Computed values

Calculations on Na2CeNpSe4 in P2/m with r2SCAN+rVV10 yield a hull distance of 0.0 meV/atom, a cohesive energy per atom of 4.63 eV per atom and a density of 5.68 g/cm^3. Calculations on KNaLiI$_{3}$ in P2$_{1}$/m with r2SCAN+rVV10 yield a hull distance of 25 meV/atom, a cohesive energy per atom of 2.83 eV per atom, a density of 3.45 g/cm^3 and an E$_{form}$ (SOC) of -1.471 eV per atom. Calculations on C$_{16}$H$_{14}$N$_{2}$O in P-1 with r2SCAN+rVV10 yield a hull distance of 172 meV/atom, a cohesive energy per atom of 5.18 eV per atom and a density of 1.38 g/cm^3. Calculations on CuScOS in P2221 with r2SCAN meta-GGA yield a hull distance of 123 meV/atom, a cohesive energy per atom of 5.48 eV per atom and a density of 3.73 g/cm^3. Calculations on C$_{6}$H$_{8}$BaN$_{6}$O$_{8}$ in P-1 with r2SCAN+rVV10 yield a hull distance of 9 meV/atom, a cohesive energy per atom of 5.07 eV per atom and a density of 2.58 g/cm^3. With r2SCAN meta-GGA, we obtain for LiSbSeS in Cc a hull distance of 33 meV/atom, a cohesive energy per atom of 3.13 eV per atom, a density of 4.26 g/cm^3 and an E$_{form}$ (SOC) of -0.725 eV per atom. With r2SCAN+rVV10, we obtain for C$_{7}$H$_{7}$ClN$_{2}$S in P-1 a hull distance of 237 meV/atom, a cohesive energy per atom of 4.77 eV per atom and a density of 1.55 g/cm^3. Calculations on Na$_{2}$SrMnV$_{2}$O$_{8}$ in P2$_{1}$/c with r2SCAN+U yield a hull distance of 0.0 meV/atom and a density of 3.78 g/cm^3. With r2SCAN+rVV10, we obtain for Cs$_{5}$SiAs$_{3}$ in Pnma a hull distance of 0.0 meV/atom, a cohesive energy per atom of 2.62 eV per atom and a density of 4.47 g/cm^3.